Computed values

Formula  Symmetry  Case  Method  Remark  Result
a-Hf<sub>16.67</sub>Si<sub>16.67</sub>O<sub>66.67</sub>  -  Mo at the Si position (Mo<sub>Si</sub>), site-averaged  HSE06  this method missed its lab check; a learned potential made the glass  vertical level above valence band (charge 0 to +1) 1.51 eV; vertical level below conduction band (charge 0 to +1) 4.43 eV; vertical level above valence band (charge 0 to -1) 5.79 eV; vertical level below conduction band (charge 0 to -1) 0.15 eV; vertical level above valence band (charge -1 to 0) 2.45 eV; vertical level below conduction band (charge -1 to 0) 3.49 eV
Sr3Ca5N4F4  Cm  -  PBEsol  -  bulk modulus 62 GPa
CaBi<sub>2</sub>(O<sub>2</sub>)(PO<sub>4</sub>)<sub>2</sub>  Fdd2, #43  -  r2SCAN  -  electron density of states mass 1.1 m_e; effective density of conduction states at 300 K 2.9e+19 per cm³; distance to the next conduction band 0.65 eV; hole mass 1.2 m_e; hole density of states mass 1.2 m_e; effective density of valence states at 300 K 3.3e+19 per cm³
NbSe3  P21/m  -  r2SCAN+D4  -  bulk modulus 41 GPa